Calculated properties

At the r2SCAN+rVV10 level, a-BCN:H (19 at.% B, 61 at.% C, 8 at.% N and 12 at.% H, mass density 2.647 g cm⁻³) (remark: a learned potential made the glass) shows a Young's modulus of 382.924 GPa, a mean coordination of 3.475, a mean bond length of 1.510 Å, a formation energy of 0.245 eV/atom and a pressure of 13.346 GPa.
At the r2SCAN+rVV10 level, a-SiN:H (42 at.% Si, 31 at.% N and 27 at.% H, mass density 2.262 g cm⁻³) (remark: a learned potential made the glass) shows a Young's modulus of 113.485 GPa, a mean bond length of 1.881 Å, a formation energy of -0.534 eV/atom and a pressure of -0.465 GPa.